DFT results

In experiments on MgSe (zinc blende, F-43m), the band gap is 4.05 eV (300 K). At the r²SCAN level, rock-salt magnesium selenide shows a bandgap at room temperature computed with the r²SCAN functional of 2.24 eV.